Calculated properties

Calculations on Ru5 Si4 Ta1 [P4/mmm] with MACE-MPA-0 (machine-learned potential) yield a formation energy from the elements of -0.61 eV atom⁻¹. With r2SCAN, we obtain for FeCu6Zn12 [R-3] a formation energy from the elements of -0.06 eV atom⁻¹. With r2SCAN, we obtain for Ca1 Sn1 [Cmcm] a formation energy from the elements of -0.75 eV atom⁻¹. Measurements on Ca1 Sn1 (Cmcm) find a formation enthalpy of -38 kcal/mol, or -0.824 eV/atom (298 K). Calculations on rock-salt YN [Fm-3m] with revTPSS yield a formation energy from the elements of -1.83 eV atom⁻¹. Experiment gives it a formation enthalpy of -71.5 kcal/mol (fcc, 298 K). Calculations on Fe1 Mg1 O12 P3 Ti1 [R3c] with r2SCAN+U yield a formation energy from the elements of -2.65 eV atom⁻¹. With PBEsol, we obtain for Ti2AlN [R3m] a formation energy from the elements of -1.27 eV atom⁻¹. Calculations on Al1 Ni1 Ti4 [I422] with LDA yield a formation energy from the elements of -0.18 eV atom⁻¹. Calculations on Rb3CuHg2F9 [C2/m] with r2SCAN+U yield a formation energy from the elements of -2.25 eV atom⁻¹. With PBEsol, we obtain for Ge3 N8 Si3 [R-3m] a formation energy from the elements of -0.65 eV atom⁻¹. With SevenNet-0 (machine-learned potential), we obtain for Ba1 Cu1 Mn1 Te3 [P21/m] a formation energy from the elements of -0.70 eV atom⁻¹. With vdW-DF-cx, we obtain for As1 B1 O1 Ta1 [P4/nmm] (remark: doubtful: it includes the strain energy of another functional's geometry) a formation energy from the elements of -0.30 eV atom⁻¹. Calculations on ilmenite NiTiO3 with r2SCAN+U yield a formation energy from the elements of -2.48 eV atom⁻¹. Measurements on it find a formation enthalpy of -1202.4 kJ/mol (298 K). With r2SCAN, we obtain for Rh1 Sb1 Sr4 [C2/c] a formation energy from the elements of -0.59 eV atom⁻¹. Calculations on As8 Ge2 Pb1 Sn1 Zn4 [C2] with PBEsol yield a formation energy from the elements of -0.09 eV atom⁻¹. Calculations on Ni1 O8 Ru1 Sr4 [Cmmm] with r2SCAN+U yield a formation energy from the elements of -2.40 eV atom⁻¹. With HSE06, we obtain for Ba4 Cd3 Sn4 Zn1 [Imm2] a formation energy from the elements of -0.62 eV atom⁻¹. With r2SCAN, we obtain for As1 Sb1 Se3 [P21/c] a formation energy from the elements of -0.20 eV atom⁻¹. Calculations on Ca1 Ga1 Ti1 Zn1 [F-43m] with LDA (remark: doubtful) yield a formation energy from the elements of -0.15 eV atom⁻¹. With PET-OMat-S (machine-learned potential), we obtain for Co5 Pt1 Ta1 Ti1 [Pmm2] a formation energy from the elements of -0.37 eV atom⁻¹. With r2SCAN, we obtain for Ca1 Hg1 S3 Zn1 [P3m1] a formation energy from the elements of -1.02 eV atom⁻¹. Calculations on Ca1 Ga1 Pt2 Sc1 [I-4m2] with r2SCAN yield a formation energy from the elements of -1.07 eV atom⁻¹. With r2SCAN+rVV10, we obtain for C9H4ClErN2O8 [P-1] a formation energy from the elements of -0.64 eV atom⁻¹. With HSE06, we obtain for Ag1 Gd1 O1 [P4/nmm] a formation energy from the elements of -2.02 eV atom⁻¹. With r2SCAN+rVV10, we obtain for Rb3SnBr7 [Cm] a formation energy from the elements of -1.42 eV atom⁻¹.